| Compound | Space group | Theory | Remark | Result |
|---|---|---|---|---|
| intermetallic Co2Cu3 | R-3m | r²SCAN | - | cell volume V (hexagonal axes, Z = 3) 167.3 Å³ |
| intermetallic CoRu | R-3m | LDA | not the ground state; doubtful | cell volume V (hexagonal axes) 69.56 Å³; number of atoms in the cell 6; volume per atom 11.59 Å³ |
| praseodymium phosphide Pr3P2 | C2/m | r2SCAN+D4 | - | cell volume V 608.2 Å³; number of atoms in the cell 20 |
| LiSrHfNbO6 | F-43m | PBEsol | - | cell volume V 520.2 Å³; number of formula units Z 4 |
| scandium gallium indium nitride ScGaInN3 | Pm | PBEsol | - | cell volume V (12 atoms) 135.2 Å³; volume per atom 11.27 Å³ |
| Pd3Au2Sn | P2/m | MACE-MPA-0 (machine-learned potential) | - | cell volume V (Z = 1) 102.6 Å³ |
| intermetallic Mg4PtSn3 | P4/mmm | r²SCAN | - | cell volume V 170.8 Å³; number of atoms in the cell 8 |
| intermetallic HgCu7 | Fm-3m | GFN1-xTB (tight binding) | - | cell volume V 461.9 Å³; number of atoms in the cell 32 |
| Yb2NpO6 | P42/mnm | r2SCAN+U | - | cell volume V 254.7 Å³; number of formula units Z 2 |
| ZnScGaO4 | C2/m | r2SCAN+rVV10 | - | cell volume V (Z = 4) 313.3 Å³ |
| AlIn3N4 | P-43m | PBEsol | - | cell volume V (8 atoms) 114.6 Å³ |
| InSb2Se | P-1 | PET-OMat-S (machine-learned potential) | - | cell volume V (8 atoms) 288.4 Å³ |
| antifluorite disodium oxide | - | optB88-vdW | - | cell volume V 169.3 Å³; number of atoms in the cell 12 |
| rock-salt zirconium mononitride | - | PBE | - | cell volume V (Z = 4) 98.11 Å³ |
| lithium rhodium silicide Li3RhSi | R3m | r2SCAN+rVV10 | - | cell volume V (hexagonal axes, 15 atoms) 199.9 Å³ |
| 2H-MoTe2 | P63/mmc | r2SCAN+rVV10 | - | cell volume V (Z = 2) 154.7 Å³ |
| gamma-BWO | - | r2SCANh | - | cell volume V (36 atoms) 497.2 Å³ |
| 3C-silicon carbide | F-43m | non-SCC DFTB (tight binding) | - | cell volume V (8 atoms) 84.27 Å³ |
| La3CdP3Te | R3m | r²SCAN | - | cell volume V (hexagonal axes) 699.1 Å³; number of formula units Z 3; volume per atom 29.13 Å³ |
| strontium gold arsenide SrAuAs | P63/mmc | PBEsol | - | cell volume V 144.4 Å³; number of formula units Z 2; volume per atom 24.07 Å³ |
| Cs3VO2S2 | Imm2 | r²SCAN | - | cell volume V (Z = 2) 511.2 Å³ |
| K3P4F3 | P2/m | r²SCAN | - | cell volume V 182.5 Å³; number of atoms in the cell 10; volume per atom 18.25 Å³ |
| SRO | I4/mmm | r²SCAN | - | cell volume V 486.4 Å³; number of atoms in the cell 40; volume per atom 12.16 Å³ |
| BaMn3(P2O7)2 | P21/c | r2SCAN+U | - | cell volume V (Z = 2) 560.6 Å³ |
| CdIn4P4Se | R3m | SevenNet-0 (machine-learned potential) | - | cell volume V (hexagonal axes, Z = 3) 811.8 Å³ |
| sodium copper uranium telluride Na2Cu2UTe4 | C2/m | r2SCAN+rVV10 | - | cell volume V (18 atoms) 484.0 Å³ |
| Sn3GeSe8 | P2/m | PBE+D3(BJ) | - | cell volume V 296.0 Å³; number of atoms in the cell 12; volume per atom 24.67 Å³ |
| intermetallic Mg3Y3PtPd2 | P-62m | PET-OMat-S (machine-learned potential) | - | cell volume V (9 atoms) 195.9 Å³ |
| intermetallic FeIr2Ni | P-6m2 | PBEsol | - | cell volume V 49.87 Å³; number of formula units Z 1 |
| Zr2Au2GaAl | P-6m2 | r²SCAN | - | cell volume V (6 atoms) 109.9 Å³ |
| strontium titanium molybdenum oxide Sr3TiMoO7 | I4mm | MACE-MPA-0 (machine-learned potential) | - | cell volume V 330.5 Å³; number of atoms in the cell 24 |
| lithium lanthanum uranium selenide Li3LaU2Se6 | C2/m | r²SCAN | - | cell volume V 603.8 Å³; number of atoms in the cell 24 |